Q: What does r²SCAN give for RuAg<sub>3</sub>F<sub>8</sub> [No. 21]?
A: The log moment slope with log volume is 0.44 and the hydrostatic bulk modulus is 14.9 GPa.

Task: estimate the r²SCAN result for Al<sub>6</sub>Rh<sub>5</sub> [No. 71].
Answer: states at the Fermi level per eV per atom of its element (Rh 4d) 0.31 and states at the Fermi level per eV per atom of its element (Al 3p) 0.22

Q: What does HSE06 give for ZnCuCoZr [No. 216]?
A: The lowest optical phonon at the zone centre (negative if imaginary) is 159.1 cm⁻¹.

Task: estimate the r²SCAN + SOC result for Y2Co2Ru [C2/c].
Answer: spin magnetisation 0.35 T

Q: What does r²SCAN+rVV10 give for RbTl2AsBr6 [R-3]?
A: The distance to the next valence band is 0.17 eV.

Task: estimate the HSE06 result for ZnMgO<sub>2</sub> [No. 115].
Answer: volume 11.9 Å³/atom

Q: What does r²SCAN give for Ga3SiCN3 [Pm]?
A: The largest longitudinal e is 0.70 C/m², the largest longitudinal d is 1.9 pC/N, the largest shear d is 3.0 pC/N, the size of hydrostatic d is 0.5 pC/N, the largest longitudinal g is 19.8 mV m/N and the largest thickness coupling k2 is 1.1 %.

Task: estimate the r²SCAN+rVV10 result for Ti<sub>2</sub>MnSe<sub>6</sub> [No. 12] (remark: metallic, and in good metals electrons carry most of the heat).
Answer: bulk over shear modulus 1.66, longitudinal sound speed 3.44 km/s, transverse sound speed 1.99 km/s, mean sound speed 2.21 km/s, Debye temperature 235 K and minimum lattice thermal conductivity 0.53 W/(m K)